First-principles data

Formula & Space group & Method & Volume of the conventional unit cell [Å³] & Number of formula units Z \\
\hline
Pt$_2$Mo & I4/mmm & r2SCAN & 92.85 & 2 \\